{"compound": "KAg2SbS4", "space_group": "I-42m", "method": "r²SCAN+rVV10", "averaged effective mass of the heavier carrier type (electron or hole) [m_0]": 0.59}
{"compound": "KZn2As2", "space_group": "P-3m1", "method": "r²SCAN+rVV10", "highest Drude plasma frequency along any direction [eV]": 3.71, "plasma frequency anisotropy (ωp,max − ωp,min) [eV]": 2.61}
{"compound": "GaAlN2", "space_group": "P3m1", "method": "DFT (PBEsol)", "computed direct gap Eg,dir [eV]": 2.814}
{"compound": "NbMoAs2(11-20) slab", "space_group": "P-6m2", "system": "9.5 Å film", "method": "DFT (LDA)", "WF [eV]": 4.41}